Computed values

Compound, Space group, Case, Method, Result
orthorhombic LiInSe2, -, "Se vacancy, at (0.08, 0.63, 0.38), Wyckoff 4a", r2SCAN+rVV10 with HSE06 band edges, zero-phonon energy for electron capture at a centre of charge +2 1.44 eV; relaxation energy for electron capture in charge state +2 1.11 eV; mean phonon energy of the q → q − 1 electron-capture transition with q = +2 8 meV; lower limit on the Huang–Rhys factor for electron capture by a center of charge +2 141.3; classical barrier height E_b for radiationless electron capture at defect charge +2 0.02 eV
Ba2ZnSe3, "Pnma, No. 62", -, r2SCAN+rVV10, elongation ratio of the Wulff shape 1.09; equilibrium morphology flatness 1.051; largest {hkl} Wulff area fraction 32 %; average surface energy of the equilibrium crystal shape 0.57 J/m^2; E_f of a 5 nm nanoparticle -1.754 eV per atom; sphericity of the Wulff shape 0.92